Crystal, System, Functional, Remark, Result
amorphous HfO2, Ce on Hf's site, hybrid DFT (HSE06), this method failed its lab check; a learned potential made the glass; the carrier often lies away from the defect, standard deviation of the (+1/0) charge transition level above the VBM across sites 0.27 eV
glassy Nb2O5, W-on-Nb substitution (W(Nb)), hybrid DFT (HSE06), this method failed its lab check; a learned potential made the glass, standard deviation of the (+1/0) charge transition level above the VBM across sites 0.14 eV
glassy Si3N4, Ir-on-Si substitution (Ir(Si)), hybrid DFT (HSE06), this method failed its lab check in oxides; a learned potential made the glass, standard deviation of the (+1/0) charge transition level above the VBM across sites 0.24 eV; standard deviation of the (0/-1) charge transition level above the VBM across sites 0.17 eV; standard deviation of the (-1/-2) charge transition level above the VBM across sites 0.58 eV; standard deviation of the (-2/-3) charge transition level above the VBM across sites 0.66 eV; standard deviation of the (-1/-3) charge transition level above the VBM across sites 0.36 eV
glassy AlN, O-on-N substitution (O(N)), hybrid DFT (HSE06), this method failed its lab check in oxides; a learned potential made the glass; the carrier often lies away from the defect, standard deviation of the (+1/0) charge transition level above the VBM across sites 0.26 eV; standard deviation of the (0/-1) charge transition level above the VBM across sites 0.25 eV; standard deviation of the (+1/-1) charge transition level above the VBM across sites 0.23 eV
glassy Ta2O5, Cu-on-Ta substitution (Cu(Ta)), hybrid DFT (HSE06), this method failed its lab check; a learned potential made the glass, standard deviation of the (-2/-3) charge transition level above the VBM across sites 0.30 eV; standard deviation of the (-3/-4) charge transition level above the VBM across sites 0.55 eV; standard deviation of the (-1/-3) charge transition level above the VBM across sites 0.22 eV
glassy SiO2, Al-on-Si substitution (Al(Si)), hybrid DFT (HSE06), this method failed its lab check; a learned potential made the glass; HSE06 spreads holes too much in silica, standard deviation of the (0/-1) charge transition level above the VBM across sites 0.30 eV
glassy Sc2O3, Na interstitial (Na(i)), hybrid DFT (HSE06), this method failed its lab check; a learned potential made the glass; the carrier often lies away from the defect, standard deviation of the (+1/0) charge transition level above the VBM across sites 0.12 eV
glassy Al3NO3, vacancy on the Al site (V(Al)), hybrid DFT (HSE06), this method failed its lab check in oxides; a learned potential made the glass, standard deviation of the (-1/-2) charge transition level above the VBM across sites 0.82 eV; standard deviation of the (-2/-3) charge transition level above the VBM across sites 0.30 eV; standard deviation of the (-1/-3) charge transition level above the VBM across sites 0.54 eV
amorphous Al2SiO5, Ga on Al's site, hybrid DFT (HSE06), this method failed its lab check; a learned potential made the glass; HSE06 spreads holes too much in silica, standard deviation of the (0/-1) charge transition level above the VBM across sites 0.20 eV; standard deviation of the (-1/-2) charge transition level above the VBM across sites 0.37 eV; standard deviation of the (0/-2) charge transition level above the VBM across sites 0.25 eV
glassy La2O3, P-on-O substitution (P(O)), hybrid DFT (HSE06), this method failed its lab check; a learned potential made the glass, standard deviation of the (+1/0) charge transition level above the VBM across sites 0.13 eV; standard deviation of the (0/-1) charge transition level above the VBM across sites 0.15 eV; standard deviation of the (+1/-1) charge transition level above the VBM across sites 0.09 eV
glassy Hf2Si2N2O5, Ni-on-Si substitution (Ni(Si)), hybrid DFT (HSE06), this method failed its lab check in oxides; a learned potential made the glass, standard deviation of the (-1/-2) charge transition level above the VBM across sites 0.19 eV; standard deviation of the (-2/-3) charge transition level above the VBM across sites 0.50 eV
glassy Si4N2O5, Fe-on-Si substitution (Fe(Si)), hybrid DFT (HSE06), this method failed its lab check in oxides; a learned potential made the glass; HSE06 spreads holes too much in silica; the carrier often lies away from the defect, standard deviation of the (+1/0) charge transition level above the VBM across sites 0.22 eV
glassy ZnSnO3, La-on-Sn substitution (La(Sn)), hybrid DFT (HSE06), this method failed its lab check; a learned potential made the glass, standard deviation of the (0/-1) charge transition level above the VBM across sites 0.34 eV
glassy WO3, Ti-on-W substitution (Ti(W)), hybrid DFT (HSE06), this method failed its lab check; a learned potential made the glass, standard deviation of the (0/-1) charge transition level above the VBM across sites 0.34 eV; standard deviation of the (-1/-2) charge transition level above the VBM across sites 0.46 eV; standard deviation of the (0/-2) charge transition level above the VBM across sites 0.34 eV